compound; space group; system; theory; remark; result; experiment
langasite-type Ba3Ga2Ge4O14; -; temperature: 300 K; r2SCAN meta-GGA; -; "phonon frequency at 50% of cumulative κ_lat (grain size 100 nm) 57 cm^-1; phonon frequency at 90% of cumulative κ_lat (grain size 100 nm) 177 cm^-1"; -
MgNi2As; Cmcm, no. 63; -; r2SCAN meta-GGA; -; "avg. Bader vol. (Mg) 5.7 Å^3; avg. Bader vol. (Ni) 15.7 Å^3; avg. Bader vol. (As) 18.3 Å^3"; -
BiS2 (10-1) covered by SiS2 (010); -; -; r2SCAN+rVV10 with HSE06 band edges; -; "valence band step from the substrate to the film -1.19 eV; conduction band step from the substrate to the film 1.26 eV"; -
Ag2ZnSnTe4; I-4; Sn on Zn's site, in the growth that favours it most; r2SCAN+rVV10 with HSE06 band edges; further charges may be stable; "charge-state +2 formation energy (EF at the VB maximum) 0.39 eV; charge-state +1 formation energy (EF at the VB maximum) 0.74 eV; charge-state 0 formation energy (EF at the VB maximum) 1.26 eV"; -
Ba2PtAu3Sn4; P-4m2, no. 115; -; r2SCAN meta-GGA; -; N(EF) with SOC 0.48 per eV per atom; -
GeS2; P-4c2, no. 116; -; r2SCAN+D4; -; "crystal density 3.09 g cm⁻³; energy relative to competing phases 51 meV per atom"; GeS2 (phase not stated): density 2.9 g/cm³
Ni9O10; P-1, no. 2; -; r2SCAN+U; -; "vibrational free energy F_vib at T = 50 K 64 meV per atom; vibrational free energy F_vib at T = 100 K 63 meV per atom; vibrational free energy F_vib at T = 200 K 56 meV per atom; vibrational free energy F_vib at T = 298 K 41 meV per atom; vibrational free energy F_vib at T = 600 K -40 meV per atom; vibrational free energy F_vib at T = 1000 K -205 meV per atom"; -
bilayer SbAsO3; -; -; r2SCAN+rVV10; -; "separation energy per unit area 0.37 J/m²; interfacial shear stiffness 34.9 GPa/nm; vdW gap between facing atomic planes 2.397 Å"; -
Ba2Ni2Ga3; C2/m, no. 12; -; r2SCAN meta-GGA; -; "imaginary part of the interband dielectric function at 3 eV 11; imaginary part of the interband dielectric function at 5 eV 6.6"; -
Mg3RhSn3; P63/mmc; -; r2SCAN meta-GGA; -; "elastic stiffness C11 89.3 GPa; elastic stiffness C12 47.0 GPa; elastic stiffness C13 38.8 GPa; elastic stiffness C33 110 GPa; elastic stiffness C44 26.9 GPa"; -
BaNi4O8; R-3m; -; r2SCAN+U and HSE06; -; frequency of the highest polar LO mode 670 cm^-1; -
DyAl3Cl12; P3112; Ti on Al's site, site 6c at 0.03 0.44 0.27; r2SCAN+rVV10 with HSE06 band edges; -; "unpaired electron count at charge +1 0.00; unpaired electron count at charge 0 1"; -